[DFT-PBEsol] CaSc2TiO6 (space group R-3, No. 148), at the lattice parameters of CaSc2HfO6: min. optical phonon freq. at Γ (imag. as negative) = 132.7 cm-1, mean clamped-ion dielectric constant = 4.358, orientationally averaged refractive index in the long-wavelength limit = 2.087, optical anisotropy Δn (ne − no) = -0.408
[DFT (r2SCAN)] PbCO2Cl (space group C2/m): min. optical phonon freq. at Γ (imag. as negative) = 34.04 cm-1, mean clamped-ion dielectric constant = 4.229, orientationally averaged refractive index in the long-wavelength limit = 2.057
[PET-MAD-S 1.6 (machine-learned potential)] Ca2HfZrSb4 (space group P2/m, No. 10): min. optical phonon freq. at Γ (imag. as negative) = 15.00 cm-1
[PET-OMat-S+D3(BJ) (machine-learned potential)] In4PAsSb2 (space group Pmm2, No. 25), -0.5% isotropic strain within the (001) plane: min. optical phonon freq. at Γ (imag. as negative) = 31.89 cm-1
[DFT (r2SCAN)] YNiB2 (space group Amm2, No. 38), at the lattice parameters of YNiC2: min. optical phonon freq. at Γ (imag. as negative) = 167.2 cm-1
[hybrid DFT (HSE06)] MnZn2CoSe4 (space group P-42m), +0.75% uniaxial strain along [001]: min. optical phonon freq. at Γ (imag. as negative) = 64.96 cm-1
[SevenNet-0 (machine-learned potential)] VPdNi2Ge2 (space group P4mm): min. optical phonon freq. at Γ (imag. as negative) = 58.23 cm-1
[DFT (r2SCAN)] Yb2ScInO (space group P4/mmm, No. 123): min. optical phonon freq. at Γ (imag. as negative) = 87.09 cm-1
[PET-MAD-S 1.6 (machine-learned potential)] Sc3Ti3Ru2Al4 (space group I4/mmm, No. 139), under +2.25% shear between [100] and [001]: min. optical phonon freq. at Γ (imag. as negative) = 110.8 cm-1
[PET-OMat-S (machine-learned potential)] calcium nitride bromide (space group R3m, No. 160): min. optical phonon freq. at Γ (imag. as negative) = 79.32 cm-1, average lattice thermal conductivity at room temperature = 4.087 W/m-K, lattice thermal conductivity perpendicular to the c axis at room temperature = 4.940 W/m-K, lattice thermal conductivity κL along c at room temperature = 2.380 W/m-K, average lattice thermal conductivity of the isotopically pure crystal at room temperature = 4.130 W/m-K
[rVV10] vanadium(IV) sulfide (space group R3m, No. 160), -3.6% [1-100] uniaxial strain: min. optical phonon freq. at Γ (imag. as negative) = 197.3 cm-1
[DFT-PBEsol] Zn3MoN4 (space group Pmn2_1, No. 31), (001) in-plane biaxial strain of -3%, no out-of-plane cell relaxation: min. optical phonon freq. at Γ (imag. as negative) = 99.37 cm-1, mean clamped-ion dielectric constant = 7.929, orientationally averaged refractive index in the long-wavelength limit = 2.816
[rVV10] SbClBr2 (space group P1, No. 1) (remark: doubtful: it relaxed to a cell whose proportions differ from the given one's by over 8%): min. optical phonon freq. at Γ (imag. as negative) = 40.35 cm-1
[DFT (r2SCAN)] CN (space group Pnnm, No. 58): min. optical phonon freq. at Γ (imag. as negative) = 297.4 cm-1
[hybrid DFT (HSE06)] Ga2SbAs (space group I-42d): min. optical phonon freq. at Γ (imag. as negative) = 68.76 cm-1
[SevenNet-0 (machine-learned potential)] Fe6ZnGe (space group P4/mmm), -1.6% biaxial strain in the (001) plane: min. optical phonon freq. at Γ (imag. as negative) = 75.97 cm-1
[hybrid DFT (HSE06)] CoNiGeSi3 (space group R3m, No. 160): min. optical phonon freq. at Γ (imag. as negative) = 101.1 cm-1
[SevenNet-0 (machine-learned potential)] Rb2KIrO6 (space group Fm-3m, No. 225): min. optical phonon freq. at Γ (imag. as negative) = -81.52 cm-1
[DFT (r2SCAN)] TiTaMnNi (space group F-43m, No. 216), (001) in-plane biaxial strain of +1%, no out-of-plane cell relaxation: min. optical phonon freq. at Γ (imag. as negative) = 167.1 cm-1
[DFT-PBEsol] LiAgSe (space group F-43m, No. 216), at the lattice parameters of LiAgTe: min. optical phonon freq. at Γ (imag. as negative) = 65.02 cm-1
[DFT (r2SCAN)] Y3GaC (space group Pm-3m, No. 221) (remark: doubtful: differences from other cells or methods may come from unequal k-meshes, smearings or other settings): min. optical phonon freq. at Γ (imag. as negative) = 90.35 cm-1
[r2SCAN+D3(BJ)] CdI2-type silicon(IV) sulfide, +0.5% [11-20] uniaxial strain: min. optical phonon freq. at Γ (imag. as negative) = 240.2 cm-1, average lattice thermal conductivity at room temperature = 24.84 W/m-K, lattice thermal conductivity perpendicular to the c axis at room temperature = 35.81 W/m-K, lattice thermal conductivity κL along c at room temperature = 2.884 W/m-K, average lattice thermal conductivity of the isotopically pure crystal at room temperature = 25.17 W/m-K
[DFT-PBEsol] BaGaSiF (space group P4/nmm, No. 129), at the lattice parameters of BaAlSiF (remark: doubtful: a control may not isolate what it is meant to, or may not be quite as described): min. optical phonon freq. at Γ (imag. as negative) = 61.67 cm-1
[PET-OMAD-S (machine-learned potential)] Nb2Ru (space group P-3m1, No. 164), pressurized to 4 GPa: min. optical phonon freq. at Γ (imag. as negative) = 159.4 cm-1